DFT results

## MgSiO₃ [C2/m]
MACE-MPA-0 (machine-learned potential) results
conventional cell volume (Z = 4): 188.6 Å³

## GaN
r²SCAN results
conventional cell volume: 45.48 Å³
number of atoms in the cell: 4

## YHS₂ [Pmn2₁]
rVV10 results
conventional cell volume (8 atoms): 172.7 Å³
volume per atom: 21.59 Å³

## V₂SiO₅ [Fddd]
r2SCAN+U results
conventional cell volume (Z = 8): 718.1 Å³
volume per atom: 11.22 Å³

## φ-AgIn₂ [I4/mcm]
PET-MAD-S 1.6 (machine-learned potential) results
conventional cell volume (Z = 4): 270.2 Å³
volume per atom: 22.51 Å³

## Rb₂SrCaBr₆ [P2₁/c]
SevenNet-0 (machine-learned potential) results
conventional cell volume: 763.9 Å³
number of formula units Z: 2

## W₃Au [Pm-3n]
EAM (force field) results
conventional cell volume (Z = 2): 136.5 Å³
volume per atom: 17.07 Å³

## YInAlN₃ [P3m1]
PBE results
conventional cell volume: 72.50 Å³
number of atoms in the cell: 6
volume per atom: 12.08 Å³

## Os₂GeSi₂ [Pbcn]
r²SCAN results
conventional cell volume (40 atoms): 578.4 Å³

## NaIrF₆ [R-3]
PBEsol results
remark: doubtful: two programs disagree under PBEsol
conventional cell volume (hexagonal axes, 24 atoms): 391.3 Å³
volume per atom: 16.30 Å³

## SnGeSi4O12 [C2]
r²SCAN results
conventional cell volume: 485.1 Å³
number of formula units Z: 2

## CsAu₃Se₂ [P-3m1]
MACE-MPA-0 (machine-learned potential) results
conventional cell volume (6 atoms): 203.7 Å³

## ordered Mg₀.₅Cd₀.₅S [P-4m2]
r²SCAN results
conventional cell volume (4 atoms): 95.96 Å³
volume per atom: 23.99 Å³

## wurtzite BP [P6₃mc]
GFN1-xTB (tight binding) results
conventional cell volume: 47.93 Å³
number of formula units Z: 2

## Ag₂CdSnSSe₃ [Aem2]
PBEsol results
conventional cell volume: 846.0 Å³
number of formula units Z: 4

## NaIn₂Sb [P2₁2₁2₁]
r²SCAN results
conventional cell volume: 483.0 Å³
number of atoms in the cell: 16
volume per atom: 30.19 Å³

## rock-salt TaC [Fm-3m]
PBE results
conventional cell volume (8 atoms): 89.67 Å³

## AgCuIn [F-43m]
PBE results
conventional cell volume: 238.0 Å³
number of formula units Z: 4

## VWO4 [P2/c]
HSEsol results
conventional cell volume (Z = 2): 129.8 Å³

## Pb3Zn2S5 [I-4m2]
MS-PBEl results
conventional cell volume: 571.9 Å³
number of atoms in the cell: 20
volume per atom: 28.60 Å³

## NaZr₂N₃ [C2/m]
r²SCAN results
conventional cell volume (24 atoms): 297.6 Å³

## KAgAlF₅ [Pmmm]
PET-OMAD-S+D3(BJ) (machine-learned potential) results
conventional cell volume (8 atoms): 115.1 Å³

## TaNbN₂ [Pmma]
r²SCAN results
conventional cell volume: 84.97 Å³
number of formula units Z: 2

## Hg₄CdTe₅ [P3m1]
r2SCAN+rVV10 results
conventional cell volume: 695.2 Å³
number of formula units Z: 2
volume per atom: 34.76 Å³